First-principles data

formula, space group, method, result
α-CsPbI3, Pm-3m, r2SCAN, cell volume V 256.0 Å³; number of atoms in the cell 5; volume per atom 51.19 Å³
ZrCO4, "I4_1/amd, no. 141", vdW-DF, cell volume V 238.3 Å³; number of formula units Z 4; volume per atom 9.929 Å³